Computed values

Ra2SeF2 in I4/mmm
functional: r2SCAN meta-GGA
remark: without LO-TO splitting
top zone-centre optical mode: 257 cm-1